Computed values

crystal & space group & case & method & remark & result \\
\hline
Ti3Pd5 & P4/mmm, tetragonal & - & r²SCAN & - & stiffness coefficient c11 210 GPa; stiffness coefficient c12 184 GPa; stiffness coefficient c13 133 GPa; stiffness coefficient c33 274 GPa; stiffness coefficient c44 59.9 GPa; stiffness coefficient c66 97.7 GPa \\
C12H17N4O6P & Pmn21, orthorhombic & - & r²SCAN+rVV10 shifted to the HSE06 gap & - & direct optical absorption onset E_onset at 1 μm⁻¹ 4.45 eV; computed absorption onset energy minus bandgap 0.36 eV; direct optical absorption onset E_onset at 10 μm⁻¹ 4.72 eV; absorption coefficient at 589 nm from direct transitions 0.00 per μm; ideal solar cell efficiency η (thickness L = 0.5 μm, direct absorption) 0.0 % \\
BiCoVO5 & P-1 & - & r²SCAN+U & - & E_above_hull 0.0 meV atom⁻¹; crystallographic density Dx 6.07 g cm⁻³; formation energy with SOC -1.807 eV atom⁻¹ \\
monoclinic hafnia & P21/c, monoclinic & W–Ca defect pair (W_{Hf}–Ca_{Hf}) & PBE0 & the host may rearrange around Ca_Hf–W_Hf(+3); the host may rearrange around Ca_Hf–W_Hf(+2) & (3+/2+) level relative to the valence band maximum 0.60 eV \\
K3P & P63/mmc & - & r²SCAN+rVV10 shifted to the HSE06 gap & - & computed absorption onset energy minus bandgap 0.14 eV; direct optical absorption onset E_onset at 10 μm⁻¹ 1.93 eV; absorption coefficient at 589 nm from direct transitions 12 per μm; ideal solar cell efficiency η (thickness L = 0.5 μm, direct absorption) 25.9 % \\
tetragonal MnPd (001)/tetragonal Ba2Nb5O9 (001) & - & - & r²SCAN+rVV10 & - & work of interfacial separation 2.08 J/m²; minimum atom–atom distance between film and substrate 2.06 angstrom; work function difference (MnPd minus Ba2Nb5O9) 1.17 eV \\
a-B0.9Ti0.1O1.55 in contact with 1L-MoS2 & - & - & r²SCAN & a learned potential made the glass; this method failed its lab check & insulator mass density ρ 1.670 g cm⁻³; relative permittivity of the insulating film at optical frequencies 2.120 \\
amorphous 88TiO2-12ZrO2 (mol%) & - & - & r²SCAN+rVV10 & a learned potential made the glass & minimum thermal conductivity at 300 K (Cahill-Pohl model) 1.2 W m⁻¹ K⁻¹; Cahill-Pohl minimum thermal conductivity at high temperature 1.5 W m⁻¹ K⁻¹; longitudinal wave velocity 6.65 km s⁻¹; transverse elastic wave velocity 3.53 km s⁻¹ \\
TiMnAl2 & P4/mmm, tetragonal & - & r²SCAN & - & average partial charge on titanium by Bader partitioning 0.98 e; average partial charge on manganese by Bader partitioning -0.53 e; average partial charge on aluminum by Bader partitioning -0.22 e \\
HfTiNS & R3m, rhombohedral & - & GGA-PBEsol & - & volume per atom 12.9 A^3/atom \\
Rb5LiSOTe & P4mm, tetragonal & - & r²SCAN & - & volume per atom 39.2 A^3/atom \\
ScMgZn4 & P6/mmm, hexagonal & - & r²SCAN & - & spectral position of the reflectivity minimum 540 nm; R at the reflectance dip 49 % \\
Ni2AgSb & P4/mmm, tetragonal & - & PBEsol+DMFT & - & maximum long-time d-shell magnetic moment in the paramagnetic phase 0.096 μ_B; largest instantaneous d-shell magnetic moment 0.948 μ_B; ratio of the quasiparticle effective mass to the band mass 1.421 \\
C10H18CaO5 & P-1, triclinic & electron carriers & r²SCAN + SOC & The electrons are so heavy that they may hop rather than move in bands, which the calculation assumes & Seebeck coefficient (1e+18 cm⁻³ doping, 300 K) -713 μV K⁻¹; Seebeck coefficient (1e+19 cm⁻³ doping, 300 K) -515 μV K⁻¹; Seebeck coefficient (1e+20 cm⁻³ doping, 300 K) -316 μV K⁻¹; Seebeck coefficient (1e+21 cm⁻³ doping, 300 K) -118 μV K⁻¹ \\
α-quartz germania & - & diffusion of interstitial Cr, +2 charge state, unpaired electrons: 4 & HSE & - & Em along [0 0 1] 0.38 eV \\
orthorhombic NiGe (001)/cubic ZrO2 (110) & - & - & r²SCAN+rVV10 & - & minimum atom–atom distance between film and substrate 1.89 angstrom; interface dipole 1.82 eV \\
La2GeWO8 & I-4, tetragonal & mobile holes (h⁺) & HSE06 + SOC & - & Seebeck coefficient (1e+18 cm⁻³ doping, 300 K) 769 μV K⁻¹; Seebeck coefficient (1e+19 cm⁻³ doping, 300 K) 570 μV K⁻¹; Seebeck coefficient (1e+20 cm⁻³ doping, 300 K) 372 μV K⁻¹; Seebeck coefficient (1e+21 cm⁻³ doping, 300 K) 178 μV K⁻¹ \\
Nb3TeI7 & P3m1, trigonal & - & HSE06 + SOC & - & intrinsic Seebeck coefficient along the a axis at 600 K 46 μV K⁻¹; intrinsic Seebeck coefficient along the a axis at 900 K -9 μV K⁻¹; Seebeck tensor component Scc at 600 K without doping -669 μV K⁻¹; Seebeck tensor component Scc at 900 K without doping -500 μV K⁻¹ \\
sulvanite-type Cu3NbTe4 & - & - & r²SCAN+rVV10 & - & E_above_hull 0.0 meV atom⁻¹; atomization energy per atom 3.98 eV atom⁻¹; crystallographic density Dx 6.40 g cm⁻³; formation energy with SOC -0.321 eV atom⁻¹ \\
Y3Pd2Zn7 & R-3m, rhombohedral & - & r²SCAN & - & real relative permittivity (n² − k²) at 633 nm -9.9; imaginary permittivity ε″ at 633 nm 8.4 \\
Li2CeSc2Se6 & C2/m, monoclinic & - & r²SCAN shifted to the HSE06 gap & - & long-wavelength refractive index 2.65; ion-clamped dielectric constant 7.00; real part of the complex refractive index at 589 nm 3.10; Δn (long-wavelength limit) 0.271; birefringence Δn at 589 nm 0.514; direct optical absorption onset E_onset at 1 μm⁻¹ 2.17 eV \\
Rb2ClBr & P4/mmm, tetragonal & - & PET-MAD-S 1.6 (machine-learned potential) & - & volume per atom 39.0 A^3/atom \\
VRh8 & I4/mmm, tetragonal & - & r²SCAN & - & bare plasma frequency ωpl 5.10 eV; root mean square (RMS) electron velocity on the Fermi surface 3.83 ×10⁵ m/s; ρ·λ 8.10 ×10⁻¹⁶ Ω m²; min. plasma freq. 4.80 eV; highest plasma frequency ωp in any direction 5.65 eV; ρ0λ along the best axis 6.49 ×10⁻¹⁶ Ω m² \\
V2RuSi & P4122, tetragonal & spin-orbit: if heavy & r²SCAN with the coupling to phonons & - & Sommerfeld coefficient γ (r2SCAN, SOC-corrected where applicable) 8.54 mJ/(mol K²) \\